DFT results

SnGeAsP (space group P3m1) by r2SCAN+rVV10 → N(E_F) with SOC 0.019 per eV per atom
Ta2Nb3B6 (space group Cmmm) by r2SCAN → N(E_F) with SOC 0.25 per eV per atom, SOC-corrected cohesive energy 7.33 eV/atom